Computed values

Within r2SCAN+rVV10, K2CdSnO4 in Pmn21 is found to have a cell volume of 298.9 Å³ and a number of atoms in the cell of 16. Within SevenNet-l3i5+D3(BJ) (machine-learned potential), B2Ba2CaS2Se4 in No. 2 is found to have a volume of the conventional unit cell (Z = 1) of 283.8 Å³ and a volume per atom of 25.80 Å³. Within MACE-MPA-0 (machine-learned potential), AgIn5 in No. 123 is found to have a volume of the unit cell of 151.6 Å³ and a number of atoms in the cell of 6. Within r2SCAN, Co2Ir3Pt2 in Cmmm is found to have a unit cell volume (Z = 2) of 194.3 Å³. Ag2MnO8Se2 in No. 15 was studied in PBE+U, where its volume of the unit cell equals 776.9 Å³ and its number of atoms in the cell equals 52. Ge4Si3Sn in No. 215 was studied in MACE-MPA-0 (machine-learned potential), where its conventional cell volume equals 185.6 Å³ and its number of formula units Z equals 1. Within r2SCAN, WPt2Si3 in Pmc21 is found to have a cell volume V of 177.2 Å³ and a number of atoms in the cell of 12. ordered InSb0.5P0.5 in No. 122 was studied in r2SCAN+rVV10, where its cell volume V equals 474.9 Å³ and its number of atoms in the cell equals 16.